rVV10 gives orthorhombic AlB<sub>3</sub>N<sub>4</sub> (#38) a volume of the conventional unit cell (32 atoms) of 329.4 Å³.
r²SCAN predicts that Ag4Zn2Si2S5O3 (P1) has a unit-cell volume of 284.3 Å³, a number of atoms in the cell of 16 and a volume per atom of 17.77 Å³.
HSE06 predicts that MoAs (P-6m2) has a cell volume V (Z = 1) of 31.51 Å³.
PBEsol predicts that BaPbGe2O6 (Fm-3m) has a unit cell volume (Z = 4) of 467.6 Å³ and a volume per atom of 11.69 Å³.
r²SCAN predicts that orthorhombic TaPt (#51) has a conventional cell volume (4 atoms) of 64.92 Å³.
r2SCAN+rVV10 predicts that MoIrNi (P21/m) has a unit cell volume (Z = 2) of 79.66 Å³.
r2SCAN+rVV10 gives trigonal LiMg<sub>2</sub>Bi<sub>2</sub> (#164) a unit cell volume of 136.0 Å³, a number of atoms in the cell of 5 and a volume per atom of 27.19 Å³.
PBEsol predicts that cubic Ir<sub>2</sub>MgGa (#225) has a conventional cell volume (16 atoms) of 223.3 Å³.
r²SCAN predicts that Ga2Al5P4Bi3 (R3m) has a conventional cell volume (hexagonal axes, Z = 3) of 1050 Å³.
r2SCAN+U predicts that BaNi2Cl6 (Fd-3m) has a unit-cell volume of 1828 Å³ and a number of atoms in the cell of 72.
r²SCAN gives triclinic SnB<sub>6</sub>O<sub>4</sub>N<sub>4</sub> (#1) a unit-cell volume of 161.4 Å³, a number of atoms in the cell of 15 and a volume per atom of 10.76 Å³.
PET-OMat-S (machine-learned potential) gives CoAgSn6 (R-3) a volume of the unit cell (hexagonal axes) of 594.5 Å³, a number of atoms in the cell of 24 and a volume per atom of 24.77 Å³.
r2SCAN+rVV10 gives monoclinic LaInI<sub>4</sub> (#12) a cell volume V (12 atoms) of 546.1 Å³.
HSE06 predicts that monoclinic CaTeF<sub>6</sub> (#12) has a cell volume of 324.0 Å³, a number of formula units Z of 2 and a volume per atom of 20.25 Å³.
PBEsol predicts that tetragonal ScBN<sub>2</sub> (#123) has a volume of the unit cell of 36.47 Å³ and a number of atoms in the cell of 4.
Stillinger-Weber (force field) predicts that tetragonal Hg<sub>7</sub>S<sub>5</sub>Se<sub>2</sub> (#119) has a cell volume of 726.5 Å³ and a number of formula units Z of 2.
MACE-MPA-0 (machine-learned potential) predicts that AuInSb (R-3m) has a unit cell volume (hexagonal axes, 18 atoms) of 467.2 Å³.
r2SCAN+rVV10 predicts that tetragonal Cs<sub>2</sub>BaSnTe<sub>4</sub> (#82) has a cell volume (Z = 2) of 799.5 Å³.
r2SCAN+D4 gives hexagonal AgI (silver iodide) (#194) a unit cell volume of 418.2 Å³, a number of atoms in the cell of 12 and a volume per atom of 34.85 Å³.
PET-MAD-S 1.6 (machine-learned potential) predicts that orthorhombic Ta<sub>6</sub>MoRh (#65) has a unit-cell volume of 272.8 Å³, a number of atoms in the cell of 16 and a volume per atom of 17.05 Å³.
SevenNet-0 (machine-learned potential) predicts that diamond cubic silicon has a cell volume (8 atoms) of 163.1 Å³.
LDA predicts that Ag2GaAlO4 (I-4) has a volume of the unit cell (16 atoms) of 200.6 Å³.
r2SCAN+rVV10 gives La2SbP (R-3m) a volume of the unit cell (hexagonal axes) of 372.5 Å³ and a number of formula units Z of 3.
r2SCAN+rVV10 predicts that Ni3AgAs3 (Pm) has a unit cell volume (Z = 10) of 1023 Å³ and a volume per atom of 14.62 Å³.